First-principles data

Q: What does HSE06 give for trigonal MgYAlSn$_{2}$ (P3m1)?
A: The conventional cell volume is 130.5 Å³ and the number of atoms in the cell is 5.

Task: estimate the r²SCAN+rVV10 result for hexagonal Sc$_{3}$S$_{2}$ (P6$_{3}$mc).
Answer: volume of the unit cell (Z = 2) 193.7 Å³

Q: What does PET-MAD-S 1.6 (machine-learned potential) give for NaCl?
A: The volume of the conventional unit cell is 175.9 Å³ and the number of atoms in the cell is 8.

Q: What does SevenNet-l3i5 (machine-learned potential) give for Hf2Ta2NbC5 (I4/mmm)?
A: The volume of the conventional unit cell is 235.9 Å³ and the number of formula units Z is 2.

Task: estimate the r²SCAN result for hexagonal BiOF (P6$_{3}$mc).
Answer: volume of the unit cell (Z = 2) 84.33 Å³

Task: estimate the PBEsol result for MgSnGeO3 (Cm).
Answer: conventional cell volume (24 atoms) 376.0 Å³

Q: What does PET-OMAD-S (machine-learned potential) give for Cd2HfZrN4 (P2/m)?
A: The unit cell volume is 99.90 Å³, the number of formula units Z is 1 and the volume per atom is 12.49 Å³.

Q: What does PBEsol give for orthorhombic ScInZnSe$_{3}$ (Cmcm)?
A: The unit cell volume is 560.8 Å³, the number of formula units Z is 4 and the volume per atom is 23.37 Å³.

Q: What does MACE-MPA-0 (machine-learned potential) give for Au2SbAsO8 (C2)?
A: The cell volume V is 430.7 Å³ and the number of formula units Z is 2.

Q: What does EAM (force field) give for monoclinic Zr$_{2}$CuPdAl$_{2}$ (C2/m)?
A: The unit-cell volume is 208.3 Å³ and the number of formula units Z is 2.

Task: estimate the AM05 result for alpha-quartz SiO$_{2}$ (P3$_{2}$21).
Answer: unit cell volume 112.1 Å³, number of atoms in the cell 9 and volume per atom 12.45 Å³

Q: What does PET-OMat-S (machine-learned potential) give for trigonal Ga$_{2}$PAs (P3m1)?
A: The unit cell volume (4 atoms) is 89.25 Å³.

Q: What does LDA give for Cs2AgBiF6 (Fm-3m)?
A: The cell volume is 757.0 Å³ and the number of atoms in the cell is 40.

Task: estimate the PBEsol result for PdNi2Zn (P4/mmm).
Answer: cell volume (Z = 1) 48.37 Å³

Q: What does r²SCAN give for Mg2SbN3 (P42/mnm)?
A: The unit cell volume (24 atoms) is 337.9 Å³.

Task: estimate the PW91 result for TiRhAl2 (P4/mmm).
Answer: conventional cell volume (Z = 1) 60.01 Å³

Task: estimate the r²SCAN result for CaRuN (P42/mmc).
Answer: volume of the unit cell 94.57 Å³, number of formula units Z 2 and volume per atom 15.76 Å³

Q: What does r²SCAN+rVV10 give for rhombohedral Ba$_{5}$Ru$_{2}$O$_{9}$I$_{2}$ (R$\bar{3}$m)?
A: The unit-cell volume (hexagonal axes) is 2336 Å³ and the number of formula units Z is 6.

Q: What does PBE give for orthorhombic MnFeAs (Pnma)?
A: The cell volume V is 156.0 Å³ and the number of atoms in the cell is 12.

Q: What does r²SCAN give for hexagonal ScIr$_{3}$B$_{2}$ (P6/mmm)?
A: The unit cell volume is 77.10 Å³ and the number of atoms in the cell is 6.

Task: estimate the MACE-MPA-0 (machine-learned potential) result for hexagonal Mg$_{2}$Ga$_{2}$O$_{5}$ (P6$_{3}$/mmc).
Answer: unit cell volume (Z = 2) 203.3 Å³

Task: estimate the PET-OMAD-S (machine-learned potential) result for rhombohedral Ga$_{4}$BNP$_{4}$ (R3m).
Answer: volume of the unit cell (hexagonal axes, Z = 3) 493.3 Å³

Q: What does PET-MAD-S 1.6 (machine-learned potential) give for monoclinic BaSnAs (P2$_{1}$/m)?
A: The unit-cell volume is 197.6 Å³ and the number of atoms in the cell is 6.

Task: estimate the LDA result for trigonal CaBe$_{2}$P$_{2}$ (P$\bar{3}$m1).
Answer: unit cell volume (5 atoms) 76.26 Å³